DFT results

crystal, space group, theory, remark, result
WMn4N5, I-4, r2SCAN, -, unit cell volume (Z = 2) 242.2 Å³; volume per atom 12.11 Å³
RhCoAl2, Fm-3m, r²SCAN+rVV10, -, unit cell volume (Z = 4) 196.2 Å³
VRe2, Fd-3m, SCAN+rVV10, doubtful, unit cell volume (Z = 8) 365.6 Å³
AlAsSiSe, P3m1, r²SCAN+rVV10, -, unit cell volume 95.99 Å³; number of formula units Z 1
CsPt2P2, I4/mmm, PBE, -, unit cell volume (Z = 2) 252.2 Å³
ZnRu2Nb, Fm-3m, r2SCAN, -, unit cell volume 232.0 Å³; number of atoms in the cell 16; volume per atom 14.50 Å³
MoCr5Sc4O24, P21212, r²SCAN+rVV10, -, unit cell volume 1088 Å³; number of atoms in the cell 68
Si6GeC3Sn2, Cm, rev-vdW-DF2, -, unit cell volume (24 atoms) 427.2 Å³
PtLi2As2, P-3m1, r2SCAN, -, unit cell volume 83.50 Å³; number of formula units Z 1
HfNi12Zn3, Im-3m, PBEsol, -, unit cell volume (Z = 2) 361.3 Å³
AlGaIn2P4, I-4, PET-MAD-S 1.6 (machine-learned potential), -, unit cell volume 365.9 Å³; number of formula units Z 2; volume per atom 22.87 Å³
Bi3Mg5Ca, P63/mmc, r2SCAN, -, unit cell volume (Z = 2) 477.0 Å³; volume per atom 26.50 Å³
BiAgO2, C2/m, LDA, -, unit cell volume 276.9 Å³; number of atoms in the cell 16; volume per atom 17.31 Å³
Nd3PbN, Pm-3m, HSE06, "doubtful: the cells may be in different spin or electronic states, so their differences needn't come from the stated change", unit cell volume (Z = 1) 134.0 Å³
C14 Mn2Hf, P63/mmc, PBE, -, unit cell volume (Z = 4) 169.1 Å³
TaNaOCl4, C2, rVV10, -, unit cell volume (14 atoms) 315.7 Å³; volume per atom 22.55 Å³
antifluorite dimagnesium stannide, -, r2SCAN, -, unit cell volume 310.0 Å³; number of formula units Z 4; volume per atom 25.83 Å³
Ga3InY4, Pmm2, r2SCAN, -, unit cell volume 200.0 Å³; number of formula units Z 1
powellite (calcium molybdenum oxide), -, HSEsol, -, unit cell volume 302.4 Å³; number of atoms in the cell 24
Zr2Pt4Al3, Cmce, r2SCAN, -, unit cell volume 597.6 Å³; number of formula units Z 4
ZnHg4CdSe6, Cm, PBEsol, -, unit cell volume (24 atoms) 660.3 Å³; volume per atom 27.51 Å³
GaCu2Pt2Ni, P2/m, HSEsol, -, unit cell volume 76.11 Å³; number of atoms in the cell 6
ZnLi4N2, R-3m, r2SCAN, -, unit cell volume (hexagonal axes) 214.5 Å³; number of formula units Z 3
B1 lithium fluoride, -, r2SCAN, -, unit cell volume 63.53 Å³; number of formula units Z 4